DFT results

| Crystal | Space group | Functional | Result |
|---|---|---|---|
| scandium rhenium tin carbide ScRe₅Sn₂C₂ | I4/mmm | PBE | cell volume V (Z = 2) 297.1 Å³; volume per atom 14.85 Å³ |
| mercury tantalum sulfide HgTaS₂ | Pmc2₁ | r²SCAN+rVV10 | cell volume V (Z = 2) 171.6 Å³ |
| Ti-Ir-Ni-Al compound Ti₃Ir₂NiAl₃ | P-62m | PBEsol | cell volume V (Z = 1) 130.5 Å³; volume per atom 14.50 Å³ |
| chalcopyrite AgInTe₂ | - | PET-OMAD-S (machine-learned potential) | cell volume V 530.5 Å³; number of atoms in the cell 16 |